crystal & symmetry & method & result \\
\hline
Be$_{4}$Sr$_{2}$BaSi$_{4}$B$_{4}$O$_{21}$ & Pmn2$_{1}$ & r²SCAN & energy above competing phases 37 meV/atom \\
MnRuAl3 & I4mm & r²SCAN & energy above competing phases 93 meV/atom; states at Fermi level 0.38 per eV per atom \\
GaInNi$_{2}$O$_{5}$ & P$\bar{1}$ & r2SCAN+U & energy above competing phases 32 meV/atom \\
RbLiN$_{2}$O$_{6}$ & P2$_{1}$2$_{1}$2$_{1}$ & r²SCAN & energy above competing phases 11 meV/atom \\
molybdenum triselenide & P1 & r2SCAN+rVV10 & energy above competing phases 16 meV/atom; cohesive energy 4.08 eV/atom \\
Li2Ni4O5 & P-3m1 & r2SCAN+U+rVV10 & energy above competing phases 10 meV/atom \\
ferric oxide & P$\bar{6}$m2 & r2SCAN+U & energy above competing phases 190 meV/atom \\
TaInF$_{3}$ & P1 & r²SCAN & energy above competing phases 42 meV/atom; cohesive energy 5.06 eV/atom \\
Zr$_{6}$N$_{5}$ & C2/m & r²SCAN & energy above competing phases 24 meV/atom; cohesive energy 7.05 eV/atom; states at Fermi level 0.35 per eV per atom \\
Ca3TiOS4 & P-1 & r²SCAN & energy above competing phases 64 meV/atom \\